## Al3CoZr3Si2 [P-62m]
r2SCAN results
remark: metallic, and in good metals electrons carry most of the heat
B/G: 1.62
P-wave velocity V_P: 6.85 km s⁻¹
transverse wave speed c_T: 3.99 km s⁻¹
Debye-averaged speed of sound: 4.42 km s⁻¹
θ_D: 518 K
lower limit of lattice thermal conductivity: 1.3 W/mK